Calculated properties

At the r2SCAN+rVV10 level, MnTa₂Se₅ [Cmcm, orthorhombic] shows an energy above the convex hull of 117 meV per atom, a cohesive energy of 5.03 eV atom⁻¹, a DOS(E_F) of 0.26 per eV per atom, an unrenormalised electronic heat capacity coefficient of 4.96 mJ/(mol K²), a D_calc of 7.28 g/cc and a SOC-corrected formation energy of -0.816 eV atom⁻¹. At the r2SCAN+rVV10 level, Tl₃TaSe₄ [I-43m, cubic] shows a vibrational entropy at 50 K of 124.8 J/(mol K), a vibrational entropy at 100 K of 226.4 J/(mol K), a vibrational entropy at 200 K of 348.8 J/(mol K), a vibrational entropy at 298 K of 424.8 J/(mol K), a vibrational entropy at 600 K of 562.4 J/(mol K) and a vibrational entropy at 1000 K of 664.0 J/(mol K). At the r2SCAN+rVV10 level, Tb₆OsI₁₀ [P-1, triclinic] shows a C_V,m at 50 K of 255 J/(mol K), a C_V,m at 100 K of 364 J/(mol K), a C_V,m at 200 K of 406 J/(mol K), a C_V,m at 298 K of 416 J/(mol K), a C_V,m at 600 K of 422 J/(mol K) and a C_V,m at 1000 K of 423 J/(mol K). According to r²SCAN, Zr₂Ga [I4/mcm, tetragonal] has a C_V,m at 50 K of 22.2 J/(mol K), a C_V,m at 100 K of 51.3 J/(mol K), a C_V,m at 200 K of 67.5 J/(mol K), a C_V,m at 298 K of 71.4 J/(mol K), a C_V,m at 600 K of 74.1 J/(mol K) and a C_V,m at 1000 K of 74.4 J/(mol K).